DFT results

- MnIrO4 (space group Cmmm), double counting: following, bands: r2scan, kelvin: 600: r²SCAN+DMFT at 600 K, paramagnetic, with an assumed rate for phonons (remark: with mostly assumed scattering) ρ_DMFT(600 K) 205 μΩ·cm, S (DMFT, 600 K) -4 μV K⁻¹